triclinic cesium silver rhenium bromide CsAg<sub>2</sub>ReBr<sub>8</sub> (P-1, #2) by r2SCAN+rVV10 → volume 30.3 Å³/atom